First-principles data

[r2SCAN+rVV10] InSe [Pmmn]: energy above hull = 72 meV/atom, cohesive energy = 3.26 eV/atom, states at Fermi level = 0.14 per eV per atom, unenhanced Sommerfeld coefficient = 0.64 mJ/(mol K²), density = 5.87 g/cm³ [expt.: InSe (rhombohedral, R3m): density = 5.59 g/cm³]
[DFT (r2SCAN)] Ba3Pd2In9 [Immm]: energy above hull = 66 meV/atom, cohesive energy = 3.12 eV/atom, states at Fermi level = 0.42 per eV per atom, unenhanced Sommerfeld coefficient = 13.9 mJ/(mol K²), density = 7.13 g/cm³
[DFT (r2SCAN)] Pd4AuTe [Cmmm]: energy above hull = 51 meV/atom, cohesive energy = 3.85 eV/atom, states at Fermi level = 0.44 per eV per atom, unenhanced Sommerfeld coefficient = 6.18 mJ/(mol K²), density = 12.47 g/cm³, formation energy with spin-orbit coupling = -0.162 eV/atom
[DFT (r2SCAN)] PdCd2In [P6_3/mmc]: energy above hull = 25 meV/atom, cohesive energy = 2.47 eV/atom, states at Fermi level = 0.25 per eV per atom, unenhanced Sommerfeld coefficient = 2.32 mJ/(mol K²), density = 9.16 g/cm³
[DFT (r2SCAN)] Eu2OCl3 [C2/m]: energy above hull = 12 meV/atom, cohesive energy = 4.70 eV/atom, states at Fermi level = 1.58 per eV per atom, unenhanced Sommerfeld coefficient = 22.38 mJ/(mol K²), density = 4.79 g/cm³
[DFT (r2SCAN)] Mo2RhIr5 [Amm2]: energy above hull = 0.0 meV/atom, cohesive energy = 6.89 eV/atom, states at Fermi level = 0.58 per eV per atom, unenhanced Sommerfeld coefficient = 10.96 mJ/(mol K²), density = 18.21 g/cm³, formation energy with spin-orbit coupling = -0.345 eV/atom
[r2SCAN+rVV10] MgBi2 [C2/m]: energy above hull = 147 meV/atom, cohesive energy = 2.33 eV/atom, states at Fermi level = 0.40 per eV per atom, unenhanced Sommerfeld coefficient = 2.82 mJ/(mol K²), density = 8.33 g/cm³, formation energy with spin-orbit coupling = -0.017 eV/atom
[DFT (r2SCAN)] NpB6 [Pm-3m]: energy above hull = 0.0 meV/atom, cohesive energy = 6.40 eV/atom, states at Fermi level = 0.25 per eV per atom, unenhanced Sommerfeld coefficient = 4.13 mJ/(mol K²), density = 7.25 g/cm³, formation energy with spin-orbit coupling = -0.436 eV/atom
[DFT (r2SCAN)] TiCoPdGa [F-43m]: energy above hull = 37 meV/atom, cohesive energy = 4.65 eV/atom, states at Fermi level = 0.38 per eV per atom, unenhanced Sommerfeld coefficient = 3.56 mJ/(mol K²), density = 8.48 g/cm³
[r2SCAN+rVV10] Y6SnSb2 [P-62m]: energy above hull = 33 meV/atom, cohesive energy = 4.80 eV/atom, states at Fermi level = 0.70 per eV per atom, unenhanced Sommerfeld coefficient = 14.85 mJ/(mol K²), density = 5.81 g/cm³, formation energy with spin-orbit coupling = -0.896 eV/atom
[DFT (r2SCAN)] Pd5InSe [P4/mmm]: energy above hull = 1 meV/atom, cohesive energy = 4.04 eV/atom, states at Fermi level = 0.46 per eV per atom, unenhanced Sommerfeld coefficient = 7.56 mJ/(mol K²), density = 10.41 g/cm³
[DFT (r2SCAN)] LaFe2Ga9 [P6/mmm]: energy above hull = 69 meV/atom, cohesive energy = 3.46 eV/atom, states at Fermi level = 0.26 per eV per atom, unenhanced Sommerfeld coefficient = 7.3 mJ/(mol K²), density = 7.08 g/cm³